Computed values

YHf2Zn6 (P6/mmm) by r2SCAN meta-GGA => K0 104 GPa
ZnInGaTe4 (I-4) by r²SCAN, harmonic => highest r2SCAN phonon frequency 218 1/cm, ω_min at cell-doubling q-points (r2SCAN, negative if imaginary) 32 1/cm, ratio of upper to lower edge energy of the lowest-energy phonon gap with the r2SCAN meta-GGA (taken as 1 if gapless) 1.12, r2SCAN rms vibrational amplitude of In per Cartesian direction at 0 K 0.0428 angstrom, In phonon band center from r2SCAN 117 1/cm, average force constant of the In atoms from the r2SCAN meta-GGA 115 N/m
baddeleyite-type niobium oxynitride, silicon at the nitrogen position (Si_{N}) by r²SCAN with HSE06 band edges (remark: further charges may be stable) => (2+/3+) level relative to the valence band maximum 2.39 eV
BaSrCu2O4 (Amm2) by r2SCAN meta-GGA => net magnetic moment μ 0.0 Bohr magnetons per atom
BaPt2Zn2 (I4/mmm) by HSE06 hybrid DFT => min. optical phonon freq. at Γ (imag. as negative) 64.10 1/cm
open-framework silicon (Si24) by r2SCAN meta-GGA => κ_lat along the a axis at 300 K from the phonon Boltzmann equation in r2SCAN 92.00 W/mK, lattice contribution to the thermal conductivity along b at 300 K (Boltzmann transport, r2SCAN meta-GGA) 65.42 W/mK, lattice thermal conductivity along [001] at 300 K obtained by solving the BTE with r2SCAN force constants 35.68 W/mK, phonon MFP at 50% of cumulative κL at 300 K from the Boltzmann transport equation with r2SCAN 308.7 nm, average lattice thermal conductivity κL at 300 K without isotope scattering (Boltzmann transport equation, r2SCAN) 67.08 W/mK, fractional four-phonon contribution to the inverse lifetime of heat-carrying phonons at 300 K from Boltzmann transport theory at the r2SCAN level 7.0 %; vs lab value: Si (Fd-3m): thermal conductivity 150 W/(m K) (bulk), thermal conductivity 145 W/(m K)
FeCoB2 (Pmc21) by r2SCAN meta-GGA => modulus of elasticity in shear 155 GPa, Young's modulus 392 GPa
Na3Li2AgCl6 (C2/m) by r2SCAN meta-GGA => average Bader charge of Na 0.88 e, average Bader charge of Li 0.92 e, average Bader charge of Ag 0.61 e, average Bader charge of Cl -0.85 e